Computed values

When a neutral Ca vacancy in calcium-ferrite-type CaGa2O4 in Pnma (Ca-rich) is calculated with r2SCAN, the total moment difference (final − initial) is 0.0 μB. When Ti₆Ni₂N in C2/m, No. 12 is calculated with r2SCAN, the ω_p is 2.64 eV, the v_F,rms is 2.12 ×10⁵ m/s, the product of electrical resistivity ρ and carrier mean free path λ is 16.0 ×10⁻¹⁶ Ω m², the minimum plasma energy ħω_p is 2.19 eV, the plasma frequency along the direction where it is highest is 3.03 eV and the electrical resistivity times electron mean free path (ρ·λ) for transport along the best axis is 13.6 ×10⁻¹⁶ Ω m².